Calculated properties

We ran optB86b-vdW on TiCuSi (space group P6₃/mmc) and found that its D(E) averaged from about 0.2 eV below to about 0.2 eV above EF is 0.430 states/eV per atom.
When Ca₂PdAu₃In₂ (space group P3m1) (-1% (0001) biaxial strain) is calculated with DFT-HSE06, the D(E) averaged from about 0.2 eV below to about 0.2 eV above EF is 0.406 states/eV per atom.
When TiIn (space group P4/mmm) is calculated with AM05, the D(E) averaged from about 0.2 eV below to about 0.2 eV above EF is 0.854 states/eV per atom and the mean Fermi speed is 3.522 10⁵ m/s.
When Nb₄V₂C₃ (space group P31m) is calculated with DFT-HSE06, the D(E) averaged from about 0.2 eV below to about 0.2 eV above EF is 0.263 states/eV per atom, the VRH shear modulus G is 95.94 GPa, the VRH Young's modulus is 254.6 GPa, the C11 is 435.3 GPa, the C12 is 182.1 GPa and the C13 is 130.1 GPa.
We ran DFT-PBEsol on CoAgNi₆ (space group P2/m) and found that its D(E) averaged from about 0.2 eV below to about 0.2 eV above EF is 1.441 states/eV per atom, its near-EF spin polarization is -76.75 % and its largest local magnetic moment (spin contribution) is 1.716 μ_B.
We ran DFT-PBEsol on ZrPd₃Au₂ (space group Cmmm) (+2% equibiaxial strain in (001), other strain components zero) and found that its D(E) averaged from about 0.2 eV below to about 0.2 eV above EF is 0.354 states/eV per atom, its energy difference ΔE with respect to the unstrained lattice is 15.04 meV per atom and its avg. in-plane stress (+ = tension) is 7.072 GPa.
When SnGe₇ (space group I4̄2m) is calculated with GFN1-xTB (tight binding), the D(E) averaged from about 0.2 eV below to about 0.2 eV above EF is 0.024 states/eV per atom.
We ran DFT-PBEsol on HfAl₂Si (space group I4̄m2) and found that its D(E) averaged from about 0.2 eV below to about 0.2 eV above EF is 0.244 states/eV per atom, its mean Fermi speed is 5.134 10⁵ m/s, its Drude plasma energy ħω_p averaged over directions is 3.594 eV, its ωp (basal plane) is 3.817 eV, its direction-averaged resistivity scaling figure of merit (ρ0λ) is 23.99 10⁻¹⁶ Ω m² and its in-plane ρλ product is 21.82 10⁻¹⁶ Ω m².
We ran TM on Ca₃Au₂AgTl₃ (space group P6̄2m) (remark: doubtful) and found that its D(E) averaged from about 0.2 eV below to about 0.2 eV above EF is 0.542 states/eV per atom.
We ran r2SCAN+SOC on MgTiPtZn (space group F4̄3m) and found that its D(E) averaged from about 0.2 eV below to about 0.2 eV above EF is 0.443 states/eV per atom and its mean Fermi speed is 2.872 10⁵ m/s.
When B19 MoRh (-1% (100) biaxial strain) is calculated with AM05, the D(E) averaged from about 0.2 eV below to about 0.2 eV above EF is 0.764 states/eV per atom and the mean Fermi speed is 5.239 10⁵ m/s.
When Sn₅C₃ (space group R3m) is calculated with DFT-PBEsol, the D(E) averaged from about 0.2 eV below to about 0.2 eV above EF is 0.211 states/eV per atom.
We ran DFT-PBEsol on Cu2CdGeSe2Te2 (space group Fmm2) (-2.4% uniaxial strain along [100], other dimensions held) and found that its D(E) averaged from about 0.2 eV below to about 0.2 eV above EF is 0.050 states/eV per atom, its energy difference ΔE with respect to the unstrained lattice is 4.588 meV per atom and its uniaxial stress (tension positive) is -2.380 GPa.
When Ba2AuSb (space group P4/mmm) is calculated with DFT (LDA), the D(E) averaged from about 0.2 eV below to about 0.2 eV above EF is 0.339 states/eV per atom and the mean Fermi speed is 5.081 10⁵ m/s.
When Hf₅Au₃ (space group P4/mmm) (under +3% shear between [110] and [001]) is calculated with DFT-PBEsol, the D(E) averaged from about 0.2 eV below to about 0.2 eV above EF is 0.706 states/eV per atom, the energy difference ΔE with respect to the unstrained lattice is 3.695 meV per atom and the shearing stress is 2.175 GPa.
We ran WC on Ga₂TeS (space group P4/mmm) (external pressure of 4 GPa) and found that its D(E) averaged from about 0.2 eV below to about 0.2 eV above EF is 0.336 states/eV per atom and its mean Fermi speed is 9.087 10⁵ m/s.